First-principles data

| crystal | symmetry | case | functional | remark | result |
|---|---|---|---|---|---|
| MnIrSi | P-62m, No. 189 | - | r2SCAN | - | interband contribution to ε_2 at 3 eV 15; interband contribution to ε_2 at 5 eV 8.7 |
| CaPdF₆ | R-3, No. 148 | - | r²SCAN+rVV10 | - | calculated electronic band gap 2.68 eV |
| Ag4CuF6 | P4/mnc | - | r²SCAN+U | - | Cu local moment 0.78 Bohr magnetons |
| KSmHP₃O₁₀ | P-1, No. 2 | - | r2SCAN | - | average net Bader charge per K atom 0.91 e; average net Bader charge per Sm atom 2.36 e; average net Bader charge per H atom 0.67 e; average net Bader charge per P atom 3.87 e; average net Bader charge per O atom -1.56 e |
| ScCrO₄ | I4₁/amd, No. 141 | started as Fddd | MS-B86bl | doubtful: it includes the strain energy of another functional's geometry | formation energy per atom -2.35 eV per atom |
| Cs₂K₂ZnP₂ | R-3m, No. 166 | +0.75% biaxial strain in the (11-20) plane | PBEsol | - | lowest optical phonon frequency at Γ (imaginary shown as negative) 40.48 cm-1 |
| NaCo₂F₆ | C2/m, No. 12 | - | r²SCAN+U | - | opposite-spin valence band edge below the VBM 1.30 eV; opposite-spin CBM relative to the overall CBM 4.74 eV |
| TaAu₅ | C2/m, No. 12 | -1.5% biaxial strain in the (001) plane | r2SCAN | - | lowest optical phonon frequency at Γ (imaginary shown as negative) 25.70 cm-1 |
| Sr₆RhPt | P-31c, No. 163 | - | r2SCAN | - | interband contribution to ε_2 at 3 eV 4.2; interband contribution to ε_2 at 5 eV 2.6 |
| Li2NiSn | F-43m | start: r²SCAN | G0W0's levels and their symmetry (from r²SCAN, with HSE06's spin-orbit coupling) | - | energy margin of the topological classification (G0W0) 0.50 eV; E_inv (G0W0, negative for inverted bands) -1.85 eV |
| Ag3InGa2Se6 | I-4 | electrons | r²SCAN + spin-orbit coupling | The undoped crystal's own electrons and holes change the coefficient by 10 μV/K or more up to 10¹⁸ per cm³ at 900 K, and the second set's often at heavier doping and lower temperature too. Those values hang on the gap, and on giving electrons and holes the same relaxation time. r2SCAN usually makes a gap too narrow. HSE06 gives these bands a gap of 1.21 eV | thermoelectric power at 600 K and a carrier density of 1e+18 cm⁻³ -289 μV/K; thermoelectric power at 600 K and a carrier density of 1e+19 cm⁻³ -124 μV/K |
| Hf₂ZrSi₂ | P4/mbm, No. 127 | - | r2SCAN | - | bare plasma frequency ω_pl 3.71 eV; Fermi velocity v_F (rms) 3.73 ×10⁵ m/s; ρ_0λ product 13.8 ×10⁻¹⁶ Ω m²; lowest plasma frequency ω_p 3.50 eV; maximum Drude plasma frequency 4.10 eV; best-axis ρλ 11.3 ×10⁻¹⁶ Ω m² |
| Sc₂Mn₃Co | Cmcm, No. 63 | - | r2SCAN | - | partial DOS of Sc 3d states at E_F per eV and Sc atom 0.66; partial DOS of Mn 3d states at E_F per eV and Mn atom 0.49; partial DOS of Co 3d states at E_F per eV and Co atom 0.44 |
| LiTe₂F₉ | P-1, No. 2 | - | r2SCAN | - | formation energy per atom -2.39 eV per atom |
| In3CrF6 | R-3 | - | r²SCAN+U and HSE06 | - | static k value 29.9 |
| Tl₅UTe₄ | C2/m, No. 12 | - | r²SCAN+rVV10 | - | average net Bader charge per Tl atom 0.37 e; average net Bader charge per U atom 1.72 e; average net Bader charge per Te atom -0.90 e |